Calculated properties

Q: What does r2SCAN+U give for Al1 In2 Mo1 O6 (#146)?
A: The elastic constant (C11) is 346 GPa, the elastic constant (C12) is 167 GPa, the elastic constant (C13) is 133 GPa, the elastic constant (C33) is 241 GPa, the elastic constant (C44) is 93.4 GPa and the elastic constant (C14) is -0.1 GPa.

Task: estimate the r2SCAN result for Ca4SiO2 (P4/nmm).
Answer: formation energy -2.02 eV per atom

Task: estimate the r2SCAN+rVV10 with HSE06 band edges result for Fm-3m LaMg3(100) on C2/c BiVO4(010) (remark: this method failed a lab check: a barrier's change between two metals on one substrate).
Answer: hole barrier 3.07 eV

Q: What does r2SCAN give for LaCu3Si (I4mm)?
A: The interband ε2 (0.5 eV) is 43, the interband ε2 (0.75 eV) is 36, the interband ε2 (1 eV) is 24, the interband ε2 (1.25 eV) is 27, the interband ε2 (1.5 eV) is 31 and the interband ε2 (2 eV) is 15.

Task: estimate the r2SCAN result for a neutral Ga-on-S antisite defect (GaS) in Ga1 In3 S1 Te3 (#8) (32-atom supercell).
Answer: mean outward shift of the defect site's first shell of neighbours -0.157 Å and largest shift of a host atom 1.521 Å

Task: estimate the r2SCAN+U+rVV10 result for NH4VO(PO4)·H2O (P21).
Answer: quadrupole coupling size (V) 8.16 MHz, highest NQR line (V) 1.73 MHz, field gradient Vzz (P) -4.05 ×10²¹ V/m² and field gradient's asymmetry (P) 0.81

Task: estimate the r2SCAN+rVV10 result for Pnma PtSi(100) on P21/c NdPO4(001) (remark: this method failed a lab check: work of separation).
Answer: work of separation 0.88 J/m²

Task: estimate the r2SCAN result for Cu1 Pt1 Y1 (#187).
Answer: mean interband ε2 from 800 to 2500 nm 29

Q: What does r2SCAN give for Bi2 O8 Ta1 Y1 (#65)?
A: The resistivity times mean free path along worst axis is 140 ×10⁻¹⁶ Ω m².

Task: estimate the r2SCAN+rVV10 result for Ba1 Cu2 S1 Se3 Sn1 (#1).
Answer: mean Bader charge (Ba) 1.49 e, mean Bader charge (Cu) 0.39 e, mean Bader charge (Sn) 1.29 e, mean Bader charge (Se) -0.86 e and mean Bader charge (S) -0.99 e

Task: estimate the HSE03+SOC result for Li1 Lu2 Nb1 O6 (#146).
Answer: calculated band gap 5.33 eV

Q: What does HSE06 give for the H-O pair (H$_{\mathrm{i}}$–O$_{\mathrm{i}}$) in alpha-quartz silicon(IV) oxide (#154)?
A: The binding energy (positive if they attract) (Fermi level at the valence band's top) is -0.69 eV, the binding energy (positive if they attract) (Fermi level at mid-gap) is 3.14 eV, the binding energy (positive if they attract) (Fermi level at the conduction band's bottom) is -1.26 eV and the binding energy (positive if they attract) (between neutral defects) is 3.70 eV.

Task: estimate the r2SCAN+U+rVV10 result for Cl8 Na1 Sn2 V1 (#10).
Answer: sizes of spin moments (with spin-orbit coupling, V) 1.74 μB

As measured, B1 N1 U1 (Cmcm) has a density of 12.39 g/cm³ (orthorhombic, X-ray density from lattice parameters, X-ray diffraction).
Task: estimate the r2SCAN result for B1 N1 U1 (#63).
Answer: density 12.22 g/cm³, energy above competing phases -39 meV/atom, cohesive energy 6.70 eV/atom and states at Fermi level 0.28 per eV per atom

Task: estimate the r2SCAN result for Mg2 O6 Sn1 Ti1 (#146).
Answer: largest longitudinal e 1.17 C/m², largest longitudinal d 5.7 pC/N, largest shear d 11.4 pC/N, size of hydrostatic d 1.4 pC/N, largest longitudinal g 36.3 mV m/N and largest thickness coupling k2 2.8 %

Q: What does SevenNet-0 (machine-learned potential) give for Pt5 W1 (#189) (+2% [1$\bar{1}$00] uniaxial strain)?
A: The lowest optical phonon at the zone centre (negative if imaginary) is 62.70 cm⁻¹.